Computed values

formula & symmetry & theory & d_NN(Ti–O) [angstrom] & d_NN(Zr–O) [angstrom] \\
\hline
ordered Zr0.5Ti0.5O2 & No. 65 & DFT-r2SCAN & 1.96 & 2.08 \\